First-principles data

Crystal & Space group & Method & Spin magnetisation [T] \\
\hline
triclinic C14H20MnN2O14 & P-1 & r²SCAN+SOC & 0.12 \\